Simulation summary

According to r2SCAN, MoNiGe2 in #99 (on the lattice of MoNiCu2) has a mean Fermi speed of 4.251 10⁵ m/s, a direction-averaged Drude plasma frequency of 5.682 eV, an ab-plane unscreened plasma frequency of 6.517 eV, a free-carrier plasma energy in the c direction of 3.450 eV, a ρ × λ (directional average) of 9.201 10⁻¹⁶ Ω m² and a ρλ perpendicular to the c-axis of 7.216 10⁻¹⁶ Ω m².
According to AM05, La3Ge in #221 (on the lattice of La3Sn) (remark: doubtful) has a mean Fermi speed of 3.344 10⁵ m/s.
According to PBEsol, AlYGaSn in #47 has a mean Fermi speed of 7.009 10⁵ m/s, a Hill shear modulus of 38.05 GPa, a VRH-averaged elastic modulus E of 97.06 GPa, a direction-averaged Drude plasma frequency of 5.791 eV, a ρ × λ (directional average) of 14.04 10⁻¹⁶ Ω m² and a VRH Poisson's ratio of 0.276.
At the r2SCAN+rVV10 level, Nb2RhCo in #123 (remark: doubtful) shows a mean Fermi speed of 4.066 10⁵ m/s.
At the SCAN+rVV10 level, Mg2ScCu in #99 (remark: doubtful) shows a mean Fermi speed of 6.065 10⁵ m/s.